DFT results

DyPtSb (I-4m2) was studied in MACE-MPA-0 (machine-learned potential), where its unit-cell volume (Z = 2) equals 143.2 Å³ and its volume per atom equals 23.86 Å³. MoV5 (P-3m1, no. 164) was studied in r²SCAN, where its unit-cell volume (Z = 1) equals 81.65 Å³. GeMo2O7 (C2/c) was studied in r2SCAN+rVV10, where its unit-cell volume equals 427.2 Å³ and its number of atoms in the cell equals 40. Within PBEsol, α-GeTe (R3m) is found to have a unit-cell volume (hexagonal axes, 6 atoms) of 156.0 Å³. Within PBE, Ga3Co (P4_2/mnm, no. 136) is found to have a unit-cell volume (Z = 4) of 255.5 Å³ and a volume per atom of 15.97 Å³. ZrYAsS5 (P-1, no. 2) was studied in r2SCAN+rVV10, where its unit-cell volume (16 atoms) equals 385.3 Å³. Within PBEsol, Au2Tl2Th2SeS5 (Amm2, no. 38) is found to have a unit-cell volume (24 atoms) of 602.2 Å³. Within r²SCAN, LiCaLaWO6 (P21) is found to have a unit-cell volume of 243.2 Å³ and a number of formula units Z of 2. Within HSE06+D3, Be2Li4P2Se (P-3m1, no. 164) is found to have a unit-cell volume (9 atoms) of 121.3 Å³ and a volume per atom of 13.48 Å³. Within PBEsol, ScAl4N5 (Imm2) is found to have a unit-cell volume of 223.5 Å³ and a number of formula units Z of 2. Within PBEsol, tantalum phosphide (TaP) (P-6m2, no. 187) is found to have a unit-cell volume (2 atoms) of 30.99 Å³ and a volume per atom of 15.50 Å³. Within r²SCAN, A15 AuNb3 is found to have a unit-cell volume (Z = 2) of 142.0 Å³. Fe2Ca3Si3O12 garnet was studied in B3LYP, where its unit-cell volume (160 atoms) equals 1797 Å³ and its volume per atom equals 11.23 Å³. 2H-tin disulfide was studied in r2SCAN+D3(BJ), where its unit-cell volume equals 69.04 Å³ and its number of formula units Z equals 1. Within PET-OMat-S+D3(BJ) (machine-learned potential), 15R-ZnS (R3m) is found to have a unit-cell volume (hexagonal axes) of 584.3 Å³, a number of atoms in the cell of 30 and a volume per atom of 19.48 Å³. Within PBE, Al2CuRh (P4/mmm, no. 123) is found to have a unit-cell volume (4 atoms) of 54.18 Å³. InGa3Sb3As (P3m1) was studied in r²SCAN, where its unit-cell volume (8 atoms) equals 230.8 Å³ and its volume per atom equals 28.85 Å³. Within r2SCAN+rVV10, CdPbSe2 (R3m, no. 160) is found to have a unit-cell volume (hexagonal axes, 12 atoms) of 357.3 Å³. Within PBEsol, hcp Zn (P63/mmc) is found to have a unit-cell volume of 27.88 Å³ and a number of atoms in the cell of 2. Zn4Ni4As4H (Cm, no. 8) was studied in r²SCAN, where its unit-cell volume equals 358.5 Å³, its number of atoms in the cell equals 26 and its volume per atom equals 13.79 Å³. Ga3Al3Sr4 (Amm2, no. 38) was studied in PET-OMAD-S (machine-learned potential), where its unit-cell volume (20 atoms) equals 559.2 Å³. A15 trichromium silicide was studied in LDA, where its unit-cell volume equals 86.39 Å³ and its number of atoms in the cell equals 8. Ga2Ni2PdRh (P4mm, no. 99) was studied in PBEsol, where its unit-cell volume (6 atoms) equals 78.20 Å³. Within r2SCAN+U, Fe2CuSr3O8 (Pmm2, no. 25) is found to have a unit-cell volume of 170.1 Å³ and a number of formula units Z of 1.